Calculated properties

compound, space group, theory, remark, total spin moment [μB/formula unit]
AlZn₂Mn₃, Cmmm, r2SCAN meta-GGA, another spin order may be lower, 9.65
PtCoW, Imm2, GGA-PBEsol, -, 0.00
K2CoSe2, Ibam, GGA-PBEsol, not the ground state, 3.00
Fe4Ni8In3Ga, Pm-3m, GGA-PBEsol, another spin order may be lower, 13.76
AcKSiO₄, Pnma, r2SCAN meta-GGA, -, 0.00
VCs₂F₅, Cmcm, r2SCAN meta-GGA, another spin order may be lower, 2.0
Mg₄LiSb₃, P3̄1m, r2SCAN+rVV10, -, 0.00
pyrochlore Pb₂Sb₂O₇, -, r2SCAN meta-GGA, -, 0.18
calcite-type InBO₃, -, HSE06 hybrid DFT, -, 0.00
beta-W-type InNb₃, -, r2SCAN meta-GGA, -, 0.00
Pt₂Ag₃NiIr, Cm, GGA-PBEsol, another spin order may be lower, 1.13
L12-ordered Pt₃Cr, -, vdW-DF2, in its own antiferromagnetic order, 0.00
MgLaSrSbO₆, Pc, r2SCAN meta-GGA, -, 0.00
BaNi2Sb2, I4/mmm, r2SCAN+rVV10, -, 0.00
BeZnGe₂N₄, I4̄2m, r2SCAN meta-GGA, -, 0.00
Y5Co4Si6, Immm, GGA-PBE, -, 0.00